[LDA] SnHg₂ZnTe₄ (P4̄m2): V/N = 33.7 A^3/atom